Compound; Symmetry; System; Functional; Remark; Result
FeCu₃; P6̄m2; -; r2SCAN; -; "reflectance (450 nm) 57 %; reflectance (550 nm) 59 %; reflectance (633 nm) 62 %; reflectance (650 nm) 63 %"
LaBrClI; Pm; sheared by +3.38% between the [100] and [010] axes; PBEsol; -; lowest optical phonon at the zone centre (negative if imaginary) 62.46 cm⁻¹
Al3O3(PO4); R3m; -; r2SCAN; -; mean longitudinal polar phonon 97 meV
Hg₂P₃Cl; C2/c; Se substitutional on Cl (SeCl); r2SCAN with HSE06 band edges; -; "transition level above valence band (0/-1) 0.32 eV; transition level below conduction band (0/-1) 1.43 eV"
Rb₂Sc(IO₃)₆; R3̄; -; r2SCAN; -; formation energy -0.86 eV/atom
Cu3POSe3; Cm; -; r2SCAN; -; "mean Bader charge (Cu) 0.47 e; mean Bader charge (P) 1.43 e; mean Bader charge (O) -1.46 e; mean Bader charge (Se) -0.46 e"
Mg3WO6; R-3; electrons; HSE06 with spin–orbit coupling; -; "highest power factor over relaxation time (300 K) 15 ×10¹⁰ W/(m K² s); highest power factor over relaxation time (600 K) 17 ×10¹⁰ W/(m K² s); highest power factor over relaxation time (900 K) 15 ×10¹⁰ W/(m K² s)"
LiDyO₂; Pnma; -; r2SCAN; -; "mean phonon frequency (Li) 417 cm-1; mean phonon frequency (Dy) 142 cm-1; mean phonon frequency (O) 396 cm-1"
cadmium monosulfide; P6₃mc; Cd monovacancy (VCd), Wyckoff position 2b at (1/3, 2/3, 0.83); r2SCAN+rVV10 with HSE06 band edges; further charges may be stable; "zero phonon line (electron capture at charge -1) 0.97 eV; relaxation energy (electron capture at charge -1) 0.49 eV; mean phonon energy (electron capture at charge -1) 20 meV; lower bound on the Huang Rhys factor (electron capture at charge -1) 24.9; classical barrier to nonradiative capture (electron capture at charge -1) 0.11 eV; emission peak if radiative (electron capture at charge -1) 0.47 eV"
BaMnO₂Se; Cmcm; -; r2SCAN; -; "bulk over shear modulus 2.01; longitudinal sound speed 4.26 km/s; transverse sound speed 2.33 km/s; mean sound speed 2.60 km/s; Debye temperature 282 K; minimum lattice thermal conductivity 0.66 W/(m K)"
MgScNb₃VN₆; P6₃22; -; PBEsol; -; formation energy -1.45 eV/atom
Ag2CuAsS4; I-4; -; r2SCAN+rVV10; -; "density 4.85 g/cm³; energy above competing phases 22 meV/atom; cohesive energy 3.40 eV/atom"
GaAs0.1875Sb0.8125/AlAs on In0.36Ga0.64As(001); -; -; HSE06 with spin–orbit coupling; -; "electron barrier from the first layer into the second -0.212 eV; hole barrier from the first layer into the second 1.29 eV; calculated first layer's gap 0.684 eV; calculated second layer's gap 1.76 eV"
In(TeO₃)Br; Pnma; -; r2SCAN+rVV10; -; "density 5.72 g/cm³; energy above competing phases 79 meV/atom; cohesive energy 3.81 eV/atom"
olivine lithium magnesium orthophosphate; -; -; r2SCAN shifted to the HSE06 gap; -; "onset of direct absorption at 1 per μm 8.51 eV; calculated onset above band gap 0.91 eV; onset of direct absorption at 10 per μm 9.18 eV; direct absorption at 589 nm 0.00 per μm; efficiency of an ideal solar cell 0.5 μm thick by direct absorption 0.0 %"
CuV2O6; C2/c; -; r2SCAN; -; "shear modulus 31.4 GPa; Young's modulus 81.6 GPa; Poisson ratio 0.30; density 3.70 g/cm³; hydrostatic bulk modulus 63.1 GPa; universal anisotropy index 0.99"
CsNaHg₂Br₆; R3̄; -; r2SCAN+rVV10; -; "energy above hull 49 meV/atom; cohesive energy 2.30 eV/atom; density 4.56 g/cm³; formation energy with spin-orbit coupling -1.062 eV/atom"
C8H7N3O2; P-1; -; r2SCAN+rVV10; -; "mean Bader charge (C) 0.58 e; mean Bader charge (H) 0.10 e; mean Bader charge (O) -1.19 e; mean Bader charge (N) -0.98 e"
AgBiHg₂Ti₄O₁₂; Immm; -; r2SCAN+rVV10 with the gap of HSE06, with independent particles; -; "film's extinction coefficient k at 633 nm 0.00; film's refractive index n at 633 nm 2.78"
Mg₃Sc₄S₈; C2/m; -; r2SCAN; -; "permittivity at 633 nm (ε1) 2.9; permittivity at 633 nm (ε2) 0.99"
Cd₂InVAs₄; I4̄; biaxial ε_∥ = +0.75%, (001) plane; PBEsol+DMFT; -; "largest lasting moment of a d shell in the paramagnet 0.108 μB; largest instantaneous moment of a d shell 1.818 μB; mass enhancement of the quasiparticles 1.118"
Ge3O5(O2); P1; no spin; r2SCAN; -; "density 3.94 g/cm³; cohesive energy 4.58 eV/atom"
BaIn₃Ga; I4mm; -; r2SCAN; -; "width of hyperbolic range 0.12 eV; mean interband ε2 from 800 to 2500 nm 29"
Fe₄Co; I4/mmm; -; r2SCAN; -; "shear modulus 93.9 GPa; Young's modulus 242 GPa; Poisson ratio 0.29; density 8.12 g/cm³; universal anisotropy index 0.65"
C₁₀H₈N₆; P2₁; -; HSE06; -; calculated band gap 3.93 eV
ZnInGa₂; P4/mmm; -; r2SCAN; -; "mean Bader charge (Zn) 0.04 e; mean Bader charge (In) 0.14 e; mean Bader charge (Ga) -0.09 e"
ZnBeO₂; I4̄2d; -; r2SCAN; -; "electron mass (in the ab plane) 0.39 m_e; electron mass (along c) 0.41 m_e"
ZnMnInS₄; Imma; absolute temperature 300 K; r2SCAN; -; "cubic forces at classical thermal displacements percent of harmonic 20; four phonon percent of heat carrying phonons scattering 8; tunnelling percent of conductivity 6"
amorphous (HfO₂)₀.₆₀₄(Al₂O₃)₀.₁₅₇(La₂O₃)₀.₁₀₁(TiO₂)₀.₁₃₈; -; -; r2SCAN+rVV10; a learned potential made the glass; "harmonic heat capacity (500 K) 0.415 J/(g K); harmonic heat capacity (600 K) 0.430 J/(g K)"
Sr₂P₂Se₆; P2₁/c; -; derived from AMSET without the carriers' screening of phonons (r2SCAN's bands fitted to HSE06's, with spin-orbit coupling), and from the phonons' Boltzmann equation (r2SCAN+rVV10); -; peak figure of merit with holes at 600 K for the lattice scaled from 300 K 0.189
TaNb₅C₄; C2/m; -; r2SCAN; -; bulk modulus 251 GPa
TaNbAl₂; P4/mmm; -; r2SCAN; -; "absorption of a small sphere in water (400 to 700 nm) 18 μm²/μm³; absorption of a small sphere in water (700 to 1350 nm) 4.5 μm²/μm³"